Q: What does r2SCAN give for AlN4NaSi2 [Pc, No. 7]?
A: The unit-cell volume is 167.4 Å³ and the number of formula units Z is 2.

Task: estimate the r2SCAN+SOC result for La3Ag2Zn [P4/mmm].
Answer: unit cell volume 163.6 Å³, number of atoms in the cell 6 and volume per atom 27.26 Å³

Q: What does HSE06+D3 give for alpha-cobalt iodide [P-3m1, No. 164] (remark: D3 may have made this false)?
A: The unit cell volume is 88.80 Å³ and the number of atoms in the cell is 3.

Q: What does rev-vdW-DF2 give for BrClGe [C2/m, No. 12]?
A: The unit cell volume (Z = 4) is 338.8 Å³.